Pr2Co2I (P63/mmc)
functional: r2SCAN+rVV10
field gradient Vzz (Co): 3.61 ×10²¹ V/m²
field gradient's asymmetry (Co): 0.00
quadrupole coupling size (Co): 36.6 MHz
highest NQR line (Co): 7.85 MHz
field gradient Vzz (I): 12.8 ×10²¹ V/m²
field gradient's asymmetry (I): 0.00

MoVKF6 (P312)
functional: r2SCAN+U
field gradient Vzz (K): -1.72 ×10²¹ V/m²
field gradient's asymmetry (K): 0.00
quadrupole coupling size (K): 2.51 MHz
highest NQR line (K): 1.25 MHz
field gradient Vzz (V): 0.68 ×10²¹ V/m²
field gradient's asymmetry (V): 0.00

Sr2Pt4SnGe3 (P-4m2)
functional: r²SCAN
field gradient Vzz (Sr): 1.84 ×10²¹ V/m²
field gradient's asymmetry (Sr): 0.26
quadrupole coupling size (Sr): 13.6 MHz
highest NQR line (Sr): 2.25 MHz
field gradient Vzz (Sn): -14.9 ×10²¹ V/m²
field gradient's asymmetry (Sn): 0.00

NpAgLi2Cl8 (P-1)
functional: r2SCAN+U
field gradient Vzz (Li): 0.028 ×10²¹ V/m²
field gradient's asymmetry (Li): 0.32
quadrupole coupling size (Li): 0.027 MHz
highest NQR line (Li): 0.014 MHz
field gradient Vzz (Ag): 3.92 ×10²¹ V/m²
field gradient's asymmetry (Ag): 0.86

K2PbSe2O6 (R-3m)
functional: r²SCAN
field gradient Vzz (K): 0.50 ×10²¹ V/m²
field gradient's asymmetry (K): 0.00
quadrupole coupling size (K): 0.735 MHz
highest NQR line (K): 0.368 MHz
field gradient Vzz (Pb): -7.37 ×10²¹ V/m²
field gradient's asymmetry (Pb): 0.00

CdLiK2Cl5 (Cmc21)
functional: r2SCAN+rVV10
field gradient Vzz (Li): 0.123 ×10²¹ V/m²
field gradient's asymmetry (Li): 0.61
quadrupole coupling size (Li): 0.119 MHz
highest NQR line (Li): 0.063 MHz
field gradient Vzz (Cd): -6.29 ×10²¹ V/m²
field gradient's asymmetry (Cd): 0.66

TiRbSe2S (P-1)
functional: r2SCAN+rVV10
field gradient Vzz (Rb): 3.16 ×10²¹ V/m²
field gradient's asymmetry (Rb): 0.07
quadrupole coupling size (Rb): 10.2 MHz
highest NQR line (Rb): 5.11 MHz
field gradient Vzz (Ti): 3.24 ×10²¹ V/m²
field gradient's asymmetry (Ti): 0.26

ScBaSe2 (R-3m)
functional: r2SCAN+rVV10
field gradient Vzz (Ba): -8.60 ×10²¹ V/m²
field gradient's asymmetry (Ba): 0.00
quadrupole coupling size (Ba): 49.1 MHz
highest NQR line (Ba): 24.5 MHz
field gradient Vzz (Sc): 0.09 ×10²¹ V/m²
field gradient's asymmetry (Sc): 0.00

TaBaSe3 (P63/mmc)
functional: r2SCAN+rVV10
field gradient Vzz (Ba): 1.08 ×10²¹ V/m²
field gradient's asymmetry (Ba): 0.00
quadrupole coupling size (Ba): 6.17 MHz
highest NQR line (Ba): 3.09 MHz
field gradient Vzz (Ta): -29.3 ×10²¹ V/m²
field gradient's asymmetry (Ta): 0.00

IrRhLa2 (P21/m)
functional: r²SCAN
field gradient Vzz (Rh): 6.47 ×10²¹ V/m²
field gradient's asymmetry (Rh): 0.12

Bi3Sn (R-3m)
functional: r2SCAN+rVV10
field gradient Vzz (Sn): 2.56 ×10²¹ V/m²
field gradient's asymmetry (Sn): 0.00
field gradient Vzz (Bi): -14.1 ×10²¹ V/m²
field gradient's asymmetry (Bi): 0.04
quadrupole coupling size (Bi): 144 MHz
highest NQR line (Bi): 24.0 MHz

AlInAu2Sr (P4/nmm)
functional: r²SCAN
field gradient Vzz (Sr): 2.15 ×10²¹ V/m²
field gradient's asymmetry (Sr): 0.00
quadrupole coupling size (Sr): 15.8 MHz
highest NQR line (Sr): 2.64 MHz
field gradient Vzz (In): -5.04 ×10²¹ V/m²
field gradient's asymmetry (In): 0.00

Ti4CoSe8 (C2/m)
functional: r²SCAN
field gradient Vzz (Co): 2.04 ×10²¹ V/m²
field gradient's asymmetry (Co): 0.07
quadrupole coupling size (Co): 20.8 MHz
highest NQR line (Co): 4.45 MHz

Au2TlNaTe2 (P-3m1)
functional: r2SCAN+rVV10
field gradient Vzz (Na): 0.11 ×10²¹ V/m²
field gradient's asymmetry (Na): 0.00
quadrupole coupling size (Na): 0.271 MHz
highest NQR line (Na): 0.136 MHz
field gradient Vzz (Tl): 1.15 ×10²¹ V/m²
field gradient's asymmetry (Tl): 0.00

Ra2CmOsO6 (Fm-3m)
functional: r²SCAN
field gradient Vzz (Ra): 0.00 ×10²¹ V/m²
field gradient Vzz (Cm): 0.00 ×10²¹ V/m²
field gradient Vzz (Os): 0.00 ×10²¹ V/m²
field gradient Vzz (O): 5.41 ×10²¹ V/m²
field gradient's asymmetry (O): 0.00
quadrupole coupling size (O): 3.35 MHz

CoZr5 (Cm)
functional: r²SCAN
field gradient Vzz (Co): 5.86 ×10²¹ V/m²
field gradient's asymmetry (Co): 0.25
quadrupole coupling size (Co): 59.5 MHz
highest NQR line (Co): 12.7 MHz